Ag4CdFe2O8Sn (space group P2/c, #13)
functional: r²SCAN
bulk modulus B_0: 132 GPa